{"formula": "La5Pb3Se", "sg": "P6_3/mcm, hexagonal", "xc": "DFT (PBE)", "net magnetic moment [μB/formula unit]": 0.00}
{"formula": "CrSe2 (chromium diselenide)", "sg": "Fd-3m, cubic", "xc": "r2SCAN+rVV10", "net magnetic moment [μB/formula unit]": 2.33}
{"formula": "Mg2Co3Ga", "sg": "P63/mmc", "xc": "hybrid DFT (HSE06)", "net magnetic moment [μB/formula unit]": 4.79}
{"formula": "Ta2IrCo3", "sg": "R-3m", "xc": "HISS", "remark": "another spin order may be lower", "net magnetic moment [μB/formula unit]": 4.41}
{"formula": "Li2Mn2GeO5", "sg": "Cmc2_1, orthorhombic", "xc": "DFT (r2SCAN)", "net magnetic moment [μB/formula unit]": 0.00}
{"formula": "Sn7WO16", "sg": "C2, monoclinic", "xc": "r2SCANh", "remark": "the magnetic order is undecided", "net magnetic moment [μB/formula unit]": 0.00}
{"formula": "Ba2Y2Ni4O11", "sg": "Cmmm", "xc": "PBE+U", "remark": "another spin order may be lower", "net magnetic moment [μB/formula unit]": 4.01}
{"formula": "HfNi2N", "sg": "P2/c, monoclinic", "xc": "DFT (r2SCAN)", "remark": "the magnetic order is undecided", "net magnetic moment [μB/formula unit]": 1.09}